First-principles data

compound  space group  case  theory  remark  result  measured
TaNb6Zn  Amm2  -  r²SCAN  -  distance between nearest niobium atoms 2.82 angstrom; Ta–Nb nearest-neighbor distance 2.82 angstrom; Ta–Zn nearest-neighbor distance 2.84 angstrom  -
Na2ZnSn2S6  Fdd2  -  r2SCAN+rVV10  -  Zn–S nearest-neighbor distance 2.33 angstrom; Sn–S nearest-neighbor distance 2.37 angstrom; Na–S nearest-neighbor distance 2.81 angstrom  -
C₁₄H₁₀N₄S₄  C2/m  -3.6% uniaxial deformation along [001]  HSE06+D3(BJ)  -  computed bandgap 0.0 eV  -
NaSr₃TaO₆  R3̄c  -  r2SCAN + SOC  -  SOC-induced valence-band spin splitting 0.00 meV; valence-band spin-splitting coefficient α 0.00 eV Å; spin splitting Δ_CB 0.00 meV; spin-splitting coefficient α for conduction electrons 0.00 eV Å  -
Sr3CuRhO6  C2/c  -  r²SCAN  -  effective mass of holes in the b direction 3.3 m0; m_h at 21° to the (100) plane normal 5.8 m0; m_h at 21° to [001] 8.8 m0  -
marcasite-type RuSb2  Pnnm  (001) surface, ending in half a plane of RuSb2 over RuSb2, from the bulk band edges  r²SCAN  -  E_vac − E_CBM 4.3 eV  -
Mg2HfVO6  P1  -  r2SCAN+U  -  hafnium 5d occupation number per atom 1.8; hafnium 5d band centre (filled states only, valence band top at zero) -4.59 eV; vanadium 3d occupation number per atom 2.9; vanadium 3d band centre (filled states only, valence band top at zero) -3.62 eV; oxygen 2p occupation number per atom 5.1; oxygen 2p band centre (filled states only, valence band top at zero) -3.58 eV  -
Cs5AuO2Se  P4/mmm  on the lattice of Cs5AuO2Te  HSE06  -  reflectance (589 nm) 9.794 %; RI at 589 nm 1.911; extinction coefficient κ (λ = 589 nm) 0.000; RI at 193 nm 1.613; extinction coefficient κ (λ = 193 nm) 0.494  -
CeBr₃  P6₃/m  -  r2SCAN+U  without LO-TO splitting  highest optical phonon frequency at Γ 157 cm-1  -
BaScV₂O₈  P3̄m1  -  r²SCAN  -  C_abs/V of a small sphere in water (400–700 nm) 1.6 μm²/μm³; C_abs/V of a small sphere in water (700–1350 nm) 1.4 μm²/μm³  -
MgGa₂Se₄  R3̄m  calculated at 600 K  r2SCAN+rVV10  -  phonon thermal conductivity along the a axis 5.5 W m-1 K-1; κ_L along b 5.5 W m-1 K-1; lattice thermal conductivity along the c axis 0.99 W m-1 K-1  -
BaNd₂NiO₅  Immm  -  r2SCAN+U  4f moments left out  maximum atomic magnetic moment μ_max 1.62 μB; μ_0M_s 0.00 T; min(E_non-FM) − E_FM -52 meV per magnetic atom  -
BaGe₂P₂(100) slab  P4₂mc  -  r²SCAN  -  valence band maximum below the vacuum level 2.4 eV  -
KNaZnTe₂  I4̄m2  -  r²SCAN  -  effective mass of electrons 0.19 m0  -
NbCl₅  P6₃/mmc  -  PBE0  -  computed bandgap 4.6 eV  NbCl5 (C2/m): band gap 2.7 eV
La₃CTe  P2₁/m  -  r2SCAN+rVV10  -  resistivity–mean free path product along the worst axis 83.8 ×10⁻¹⁶ Ω m²; transport spin polarisation -25 %  -